Zr2CO (C2/c) was studied in r2SCAN, where its elastic constant C44 equals 102 GPa, its elastic constant C55 equals 98.8 GPa, its elastic constant C66 equals 167 GPa, its elastic constant C15 equals -8.4 GPa, its elastic constant C25 equals 4.0 GPa and its elastic constant C35 equals -6.4 GPa.
Within r2SCAN, platinum monoboride (R-3m) is found to have an elastic constant C11 of 273 GPa, an elastic constant C12 of 151 GPa, an elastic constant C13 of 145 GPa, an elastic constant C33 of 442 GPa, an elastic constant C44 of 56.3 GPa and an elastic constant C14 of -19.4 GPa.
Within r²SCAN+rVV10, Sn3TeSe6 (P2_1/m) is found to have an elastic constant C44 of 9.0 GPa, an elastic constant C55 of 11.8 GPa, an elastic constant C66 of 21.6 GPa, an elastic constant C15 of 0.9 GPa, an elastic constant C25 of 1.8 GPa and an elastic constant C35 of -6.0 GPa.
Within r2SCAN, Ga2AuLa (Cmcm) is found to have an elastic constant C44 of 50.3 GPa, an elastic constant C55 of 36.3 GPa and an elastic constant C66 of 49.1 GPa.
Within r²SCAN+rVV10, SnCdAg2Te2Se2 (Fmm2) is found to have an elastic constant C11 of 66.7 GPa, an elastic constant C12 of 30.6 GPa, an elastic constant C13 of 40.7 GPa, an elastic constant C22 of 71.7 GPa, an elastic constant C23 of 43.2 GPa and an elastic constant C33 of 57.8 GPa.
Within r2SCAN, Nb8Hf (C2/m) is found to have an elastic constant C11 of 223 GPa, an elastic constant C12 of 125 GPa, an elastic constant C13 of 139 GPa, an elastic constant C22 of 240 GPa, an elastic constant C23 of 124 GPa and an elastic constant C33 of 225 GPa.
PdNd4O7 (P-1) was studied in r2SCAN, where its elastic constant C11 equals 225 GPa, its elastic constant C12 equals 88.9 GPa, its elastic constant C13 equals 118 GPa, its elastic constant C22 equals 178 GPa, its elastic constant C23 equals 111 GPa and its elastic constant C33 equals 244 GPa.
Within r²SCAN+U, Li2VO(P2O7) (P21/c) is found to have an elastic constant C44 of 32.2 GPa, an elastic constant C55 of 40.9 GPa, an elastic constant C66 of 37.8 GPa, an elastic constant C15 of 0.7 GPa, an elastic constant C25 of -8.1 GPa and an elastic constant C35 of -23.7 GPa.
Within r²SCAN+rVV10, C9H8O (P21/c) is found to have an elastic constant C46 of -0.5 GPa.
Within r2SCAN, Ni2Co (C2/c) is found to have an elastic constant C44 of 105 GPa, an elastic constant C55 of 86.1 GPa, an elastic constant C66 of 129 GPa, an elastic constant C15 of 44.3 GPa, an elastic constant C25 of -46.8 GPa and an elastic constant C35 of -17.1 GPa.
Within r2SCAN, Sr5Ti2N6 (C2/c) is found to have an elastic constant C44 of 33.9 GPa, an elastic constant C55 of 30.4 GPa, an elastic constant C66 of 26.9 GPa, an elastic constant C15 of 4.7 GPa, an elastic constant C25 of 4.1 GPa and an elastic constant C35 of -14.7 GPa.
Within r2SCAN, In2CuRh4Fe (P4/mmm) is found to have an elastic constant C11 of 306 GPa, an elastic constant C12 of 105 GPa, an elastic constant C13 of 158 GPa, an elastic constant C33 of 248 GPa, an elastic constant C44 of 97.4 GPa and an elastic constant C66 of 45.4 GPa.
Within r²SCAN+rVV10, Sr3InAs3 (Pnma) is found to have an elastic constant C44 of 31.6 GPa, an elastic constant C55 of 27.7 GPa and an elastic constant C66 of 27.6 GPa.
Within r²SCAN+rVV10, Y4ZnTe3 (Cmmm) is found to have an elastic constant C44 of 19.3 GPa, an elastic constant C55 of 66.8 GPa and an elastic constant C66 of 24.4 GPa.
CaIrCu (Imma) was studied in r2SCAN, where its elastic constant C11 equals 151 GPa, its elastic constant C12 equals 85.9 GPa, its elastic constant C13 equals 92.4 GPa, its elastic constant C22 equals 255 GPa, its elastic constant C23 equals 98.9 GPa and its elastic constant C33 equals 167 GPa.
Mg3Mo2O11Se (P-1) was studied in r2SCAN, where its elastic constant C24 equals 6.3 GPa, its elastic constant C25 equals 0.3 GPa, its elastic constant C26 equals 2.9 GPa, its elastic constant C34 equals 13.7 GPa, its elastic constant C35 equals 11.0 GPa and its elastic constant C36 equals 0.5 GPa.